Simulation summary

1. KAg9Zn2 (I4_1/amd, tetragonal): DFT (r2SCAN) unit cell volume 917.8 Å³, number of formula units Z 4
2. TaMn2Al (Fm-3m): DFT-PBEsol conventional cell volume 209.4 Å³, number of atoms in the cell 16, volume per atom 13.08 Å³
3. CsTl2GaF6 (P2_1/c, monoclinic): hybrid DFT (HSE06) unit cell volume (Z = 2) 406.0 Å³, volume per atom 20.30 Å³
4. α-GeTe: DFT-PBE unit-cell volume (hexagonal axes) 167.4 Å³, number of atoms in the cell 6
5. Mg3ZnS2Se2 (Pm, monoclinic): PET-OMat-S (machine-learned potential) unit cell volume 193.2 Å³, number of formula units Z 1
6. Li3NiCo4O8 (R-3m, rhombohedral): DFT (r2SCAN) cell volume (hexagonal axes, Z = 3) 403.2 Å³, volume per atom 8.400 Å³
7. α-NiMoO4 (C2/m): PBE+U volume of the conventional unit cell (48 atoms) 606.7 Å³
8. TaZrMo2P4 (Pmm2, orthorhombic): DFT (LDA) unit cell volume (Z = 1) 121.5 Å³
9. CsFe2F7 (Cmmm, orthorhombic): r2SCAN+U unit cell volume 621.2 Å³, number of formula units Z 4
10. InGa3P3Sb (P3m1, trigonal): PET-OMat-S (machine-learned potential) unit-cell volume 195.5 Å³, number of atoms in the cell 8
11. CdMg3Se3Te (R3m): SevenNet-l3i5 (machine-learned potential) volume of the conventional unit cell (hexagonal axes) 704.6 Å³, number of formula units Z 3, volume per atom 29.36 Å³
12. Be (Im-3m, cubic): DFT (r2SCAN) volume of the unit cell (2 atoms) 15.65 Å³
13. Ag7Au (C2/m, monoclinic): DFT (r2SCAN) unit cell volume 277.0 Å³, number of formula units Z 2
14. TaNbMoSi6 (P2, monoclinic): DFT-PBE conventional cell volume (9 atoms) 129.1 Å³, volume per atom 14.35 Å³
15. Ni2SnRuO6 (P2_1/m, monoclinic): r2SCAN+U+rVV10 unit cell volume (60 atoms) 631.2 Å³
16. ScNiCr2O6 (R3, rhombohedral): DFT (r2SCAN) (remark: not the ground state) conventional cell volume (hexagonal axes, 30 atoms) 300.7 Å³, volume per atom 10.02 Å³
17. NbSeS (C2/m, monoclinic): HSE06+D3(BJ) volume of the unit cell (Z = 8) 452.4 Å³
18. Ba5In4Te4S7 (Imm2): r2SCAN+rVV10 unit cell volume (Z = 2) 1264 Å³, volume per atom 31.60 Å³
19. Au5Ag4 (I4/mmm): DFT (r2SCAN) cell volume (Z = 2) 313.5 Å³
20. CaMnSSe (R3m, rhombohedral): DFT-PBEsol (remark: not the ground state) volume of the unit cell (hexagonal axes) 247.4 Å³, number of atoms in the cell 12
21. CsAuO2 (Cmcm, orthorhombic): DFT (r2SCAN) conventional cell volume (16 atoms) 395.0 Å³
22. Lu2AsTe (P6_3/mmc, hexagonal): DFT (r2SCAN) unit-cell volume 200.2 Å³, number of atoms in the cell 8
23. PbBi2Te4 (I-4m2): AM05 volume of the unit cell 497.8 Å³, number of atoms in the cell 14, volume per atom 35.55 Å³
24. HfSiS (P4/nmm, tetragonal): DFT (r2SCAN) conventional cell volume (Z = 2) 99.78 Å³, volume per atom 16.63 Å³